With r2SCAN+U, we obtain for triclinic Li₄Ti₂V₃O₁₀ [P1̄] a shear modulus μ of 68 GPa and an E-modulus of 170 GPa.
With PET-OMAD-S (machine-learned potential), we obtain for cubic Cu₇Tl [Fm3̄m] (remark: without LO-TO splitting) a maximum zone-center phonon frequency (no LO-TO splitting) of 244 cm-1.